Computed values

According to PET-MAD-S 1.6 (machine-learned potential), PtCuSn₂ in P-3m1, no. 164 has a volume of the unit cell of 78.67 Å³, a number of atoms in the cell of 4 and a volume per atom of 19.67 Å³.
At the WC level, Mn₃Se₂ in P4mm, no. 99 (remark: doubtful) shows a cell volume V of 79.82 Å³ and a number of formula units Z of 1.